1. rhombohedral AlF3 (01-12)/cubic RbI (110) interface: r2SCAN+rVV10 interfacial work of separation 0.446 J/m^2, shortest interatomic distance across the interface 2.80 angstrom, interface dipole potential 2.09 eV
2. Y6Pt2Zn (Immm): r2SCAN meta-GGA average Bader volume of Y 21.5 Å^3, average Bader volume of Pt 33.5 Å^3, average Bader volume of Zn 38.2 Å^3
3. MgCoGe2 (Cmcm): r2SCAN meta-GGA average Bader volume of Mg 6.0 Å^3, average Bader volume of Co 15.5 Å^3, average Bader volume of Ge 19.4 Å^3
4. Ba4As2S (I-42d): r2SCAN with spin–orbit coupling intrinsic Seebeck coefficient at 900 K -396 μV/K
5. Ca4Nb2O9 (P21/c), Nb on Ca's site, site 2d at 0.5 0 0.5: r2SCAN with HSE06 band edges (remark: further charges may be stable) unpaired-spin count for q = +3 0.00, unpaired-spin count for q = +2 1, unpaired-spin count for q = +1 2, unpaired-spin count for q = 0 3
6. KNiRuCl6 (P312): r2SCAN+U+rVV10 K 3p electron count per atom (filled states) 6.0, centroid of the occupied K 3p PDOS (E_VBM = 0) -12.92 eV, Ni 3d electron count per atom (filled states) 8.3, centroid of the occupied Ni 3d PDOS (E_VBM = 0) -4.21 eV, Ru 4d electron count per atom (filled states) 6.6, centroid of the occupied Ru 4d PDOS (E_VBM = 0) -2.25 eV
7. Sc6InBi2S3 (C2/m): DFT (PBEsol) D(E) averaged from about 0.4 eV below to about 0.4 eV above EF 0.614 states/eV per atom, Hill-averaged shear modulus GH 29.23 GPa, aggregate Young's modulus Y (VRH) 78.32 GPa, Hill-averaged Poisson ratio 0.340, longitudinal sound velocity vl (polycrystalline) 4.482 km/s, polycrystalline transverse sound velocity 2.208 km/s
8. C9H5Cl2NO (P2/c): HSE06 hybrid DFT calculated E_gap 3.04 eV